Simulation summary

## RaTeI in Pnma
r2SCAN+rVV10 results
unit-cell volume: 996.0 Å³
number of atoms in the cell: 24
volume per atom: 41.50 Å³

## Rb2SeBr2Cl4 in I4/mmm
r2SCAN+rVV10 results
unit cell volume: 517.5 Å³
number of atoms in the cell: 18
volume per atom: 28.75 Å³

## Ag3Sn in Pm-3m
PET-OMAD-S (machine-learned potential) results
unit cell volume (Z = 1): 72.67 Å³

## InAlSe3 in R3m
PET-OMAD-S+D3(BJ) (machine-learned potential) results
conventional cell volume (hexagonal axes): 357.6 Å³
number of atoms in the cell: 15
volume per atom: 23.84 Å³

## Ti3Nb in Pmmn
r²SCAN results
unit cell volume (Z = 2): 139.5 Å³

## ScAuTe2 in R-3m
PBEsol results
cell volume (hexagonal axes): 303.2 Å³
number of formula units Z: 3

## NbCo in P2/m
HISS results
unit cell volume: 82.49 Å³
number of formula units Z: 3

## BaCaPt in P4/nmm
BLYP results
cell volume: 195.9 Å³
number of formula units Z: 2

## Fe9Ti7O24 in P1
r2SCAN+U results
volume of the unit cell: 421.6 Å³
number of atoms in the cell: 40
volume per atom: 10.54 Å³

## Sn3Pt2S7Se3 in P3m1
rev-vdW-DF2 results
conventional cell volume: 331.3 Å³
number of formula units Z: 1

## Cs3YF6 in I4/mmm
r2SCAN+rVV10 results
unit-cell volume: 487.6 Å³
number of atoms in the cell: 20
volume per atom: 24.38 Å³

## GeCSi4 in C2221
GFN1-xTB (tight binding) results
cell volume (24 atoms): 428.2 Å³

## Cs5AsS4Cl2 in Amm2
HSEsol results
unit cell volume (Z = 2): 929.8 Å³
volume per atom: 38.74 Å³

## Rb3Mn2O8 in R-3m
r2SCAN+U results
cell volume V (hexagonal axes, 39 atoms): 669.6 Å³
volume per atom: 17.17 Å³

## RhCoPt2 in C2/m
PBEsol results
unit cell volume (8 atoms): 109.9 Å³

## TiPtSi in F-43m
PBEsol results
unit-cell volume: 199.1 Å³
number of atoms in the cell: 12